Sc$_2$Ni$_9$Al intermetallic (No. 123)
functional: r2SCAN meta-GGA
principal EFG component V$_{zz}$ at the Sc site: 0.22 ×10²¹ V/m²
Sc quadrupolar asymmetry parameter η$_Q$: 0.00
unsigned quadrupole coupling constant (QCC) of Sc: 1.15 MHz
max. NQR freq. (Sc): 0.247 MHz
principal EFG component V$_{zz}$ at the Al site: -0.31 ×10²¹ V/m²
Al quadrupolar asymmetry parameter η$_Q$: 0.00

BaMnCuAs2 (I-4m2)
functional: DFT (PBEsol)
bulk resistivity at room temperature: 44.0 μΩ cm